| Crystal | Space group | System | Method | Result |
|---|---|---|---|---|
| monoclinic gallium sesquioxide | - | O vacancy (V_O) | HSE06 | metastable transition level above valence band (+2/+1) 3.31 eV; metastable transition level below conduction band (+2/+1) 0.88 eV; metastable transition level above valence band (+1/0) 2.20 eV; metastable transition level below conduction band (+1/0) 1.98 eV |
| Dy2ZnS4 | Pnma | - | r2SCAN with HSE06 band edges | p type limit above valence band 0.52 eV; n type limit below conduction band 0.35 eV |